Simulation summary

[DFT-r2SCAN] intermetallic ScHfCu2Sn2 in P3m1, no. 156: ħω_p (intraband, unscreened) = 2.92 eV, minimum Drude plasma frequency over polarization directions = 2.74 eV, lowest plasmon excitation energy = 14.11 eV, solar absorptance of an opaque sample = 50 %, daylight transmission at 10 nm thickness = 23 %, hyperbolic spectral bandwidth Δ(ħω) = 0.00 eV
[DFT-r2SCAN] CaPt2Ge3 (calcium platinum germanide) in C2/m, no. 12: E_form = -0.59 eV atom⁻¹
[DFT-HSE06] intermetallic Sc4IrCu2Zn(10-10) surface in R-3m, no. 166, slab thickness = 4.0 Å: DOS within ~0.2 eV of EF = 0.699 states/eV per atom
[r2SCAN+rVV10] Cs3BaGe2Cl9 in P-3m1, no. 164: avg. Bader vol. (Cs) = 41.0 Å3, avg. Bader vol. (Ba) = 26.0 Å3, avg. Bader vol. (Ge) = 15.6 Å3, avg. Bader vol. (Cl) = 34.2 Å3
[SevenNet-l3i5 (machine-learned potential)] intermetallic TiMo7 in Cmmm, no. 65, (100)-plane biaxial strain: -2%: volume per atom = 15.7 Å^3/atom
[DFT-r2SCAN] BiCdSiS4 in P4/nnc, no. 126: static k value = 14.6
[DD-RSH-CAM] rutile TiO2 in P4_2/mnm, no. 136, interstitial Mg (remark: further charges may be stable): (2+/+) charge transition level above the VBM = 3.32 eV, (2+/+) charge transition level below the CBM = 0.75 eV
[r2SCAN+rVV10] film of Ag3Sn(100) on CoSi(111): ideal work of separation (W_sep) = 2.55 J m-2, d_min (film–substrate) = 2.48 angstrom, work function difference (film minus the substrate) = -0.65 eV
[DFT-r2SCAN] 4H-SiC in P6_3mc, no. 186, complex formed by a Si vacancy defect and Si-site vanadium (remark: V_Si–v_Si(-4) may not be converged; V_Si–v_Si can rearrange into a lower defect; v_Si can rearrange into a lower defect): E_bind (positive = bound) for V_Si[−] + Va_Si[3−] -> (V_Si–Va_Si)[4−] = -0.05 eV
[DFT-r2SCAN] Pd8SnSb2 in Cm: Pd 4d PDOS at EF (states/eV/Pd atom) = 0.26, Sn 5s PDOS at EF (states/eV/Sn atom) = 0.069, Sn 5p PDOS at EF (states/eV/Sn atom) = 0.41, Sb 5s PDOS at EF (states/eV/Sb atom) = 0.062, Sb 5p PDOS at EF (states/eV/Sb atom) = 0.44
[DFT-r2SCAN] InGa2N3 (indium gallium nitride) in Cc, no. 9: ratio of bulk to shear moduli (K/G) = 1.98, longitudinal speed of sound = 6.71 km s⁻¹, speed of sound (transverse waves) = 3.69 km s⁻¹, mean sound velocity vm = 4.11 km s⁻¹, TD = 525 K, minimum lattice contribution to the thermal conductivity = 1.4 W/(m·K)
[DD-RSH-CAM with spin-orbit coupling] chalcopyrite MgSnAs2 in I-42d, no. 122: calculated VBM–CBM gap = 1.32 eV
[DFT-r2SCAN] Y3RuGa3Si2 (yttrium ruthenium gallium silicide) in P-62m, no. 189: plasma frequency ωp = 2.44 eV, root mean square (RMS) electron velocity on the Fermi surface = 3.56 ×10⁵ m/s, ρ0λ product = 31.3 ×10⁻¹⁶ Ω m², ωp,min = 2.26 eV, Drude plasma energy (maximum over directions) = 2.77 eV, resistivity–mean free path product along the best axis = 25.9 ×10⁻¹⁶ Ω m²
[DFT-r2SCAN] intermetallic Ca2Mg17 in R-3m, no. 166: plasma frequency ωp = 4.27 eV, root mean square (RMS) electron velocity on the Fermi surface = 6.21 ×10⁵ m/s, ρ0λ product = 17.6 ×10⁻¹⁶ Ω m², ωp,min = 4.17 eV, Drude plasma energy (maximum over directions) = 4.48 eV, resistivity–mean free path product along the best axis = 16.1 ×10⁻¹⁶ Ω m²
[r2SCAN+rVV10 and r2SCAN] InSb3F18 in P-3c1, no. 165: Fröhlich α (electrons) = 4.26, binding energy of the electron polaron = 182 meV, polaron mass for electrons = 2.1 m_0, hole Fröhlich coupling constant = 15.4, mean energy of the longitudinal polar phonons = 40 meV
[mBEEF] Sn4Pb2STe5 in P3m1, no. 156: volume per atom = 31.7 Å^3/atom
[r2SCAN+rVV10] YbBr2 (ytterbium bromide) in Pbca, no. 61: energy above hull (E_hull) = 11 meV/atom, energy of cohesion = 3.91 eV atom⁻¹, theoretical density = 6.44 g/cm3, formation energy with SOC = -2.124 eV atom⁻¹
[r2SCAN+rVV10] Hg3ZnCl8 (mercury zinc chloride) in R-3m, no. 166: E_form = -0.95 eV atom⁻¹
[DFT-r2SCAN] Sc2Se2S in Immm, no. 71: electronic part of the relative permittivity (εel) = 8.37, vibrational part of the static dielectric constant = 12.5, n = 2.89, birefringence δ = 0.253, sub-bandgap reflectance = 0.236, electronic polarizability αe = 19.7 Å³ per formula unit
[DFT-r2SCAN] intermetallic Y5Rh4Ga in P4/mmm, no. 123: E_form = -0.83 eV atom⁻¹
[DFT-r2SCAN] Sm2O2S in P-3m1, no. 164 (remark: 4f levels left out): bandgap pressure coefficient αP = 18.5 meV/GPa, calculated hydrostatic deformation potential of the gap (dE_g/dlnV) = -2.25 eV, calculated dE_g^dir/d ln V = -3.37 eV, K = 122 GPa
[DFT-r2SCAN] Na2MgGeSe4 in I-42m, no. 121: nearest-neighbour bond length d(Ge–Se) = 2.37 angstrom, nearest-neighbour bond length d(Mg–Se) = 2.61 angstrom, nearest-neighbour bond length d(Na–Se) = 3.17 angstrom
[r2SCAN+U] Cs4PuBr6 (cesium plutonium bromide) in Cmce, no. 64: total magnetic moment per atom = 0.55 μ_B/atom
[PBEsol+D3(BJ)] C8H4N2S2 in P21/c, at 6 GPa: electron effective mass = 3.74 m_0
[r2SCAN+rVV10] Ga4BiSb2Te in I-42m: nearest-neighbour bond length d(Ga–Sb) = 2.67 angstrom, nearest-neighbour bond length d(Ga–Bi) = 2.74 angstrom, nearest-neighbour bond length d(Ga–Te) = 2.75 angstrom
[DFT-r2SCAN] Fe5Ga3Ge2 (iron gallium germanide) in P4/mmm, no. 123: max. atomic moment = 2.82 μ_B, magnetization = 0.00 T, unsigned degree of spin polarisation at EF = 0.00 %, ferromagnetic stabilization energy relative to the lowest competing magnetic order = -61 meV per magnetic atom
[DFT-r2SCAN] intermetallic YSc2Pd4In in R-3m, no. 166: D(EF) = 0.52 per eV per atom
[MACE-MPA-0 (machine-learned potential)] Cu2CdSnSe3Te in Cm, no. 8: K0 = 46 GPa
[DFT-r2SCAN] Na6WO6 (sodium tungsten oxide) in R-3, no. 148, for T = 300 K: a-axis lattice thermal conductivity of a single 100 nm grain = 3.1 W/(m·K), phonon thermal conductivity in the b direction inside one 100 nm grain = 3.1 W/(m·K), c-axis κph within one 100 nm crystallite = 2.2 W/(m·K)
[r2SCAN+U shifted to the HSE06 gap] MgCrSF5 in P1, no. 1: calculated absorption onset relative to the band gap = 0.27 eV, direct absorption edge (α = 10 μm⁻¹) = 5.00 eV, 589 nm absorption coefficient due to k-conserving transitions = 0.00 per μm, ideal solar cell efficiency for a 0.5 μm thick absorber with direct absorption only = 5.0 %
[DFT-r2SCAN] intermetallic SrCaCu4 in Immm, no. 71: K0 = 55 GPa
[DFT-r2SCAN] TiV2Al4 in I4/mmm: interband ε2 at 3 eV = 12, interband ε2 at 5 eV = 12